Computed values

crystal; symmetry; method; total moment μ_tot [μB per formula unit]
Sr2GaH7; P42/m; r²SCAN+rVV10; 0.00